HSE06+D3 run on AlOCl in Pca21 finished: theoretical band gap = 5.69 eV
SevenNet-0+D3(BJ) (machine-learned potential) run on Ga2SeS in P63mc, freestanding sheet, 4-layer slab finished: cleavage energy = 0.31 J/m²
r2SCAN run on NaWNF4 in Cc finished: net moment = 0.00 μB per atom
HSE06+D3 run on Pb2HfO6 in Pbcn finished: net moment = 0.00 μB per atom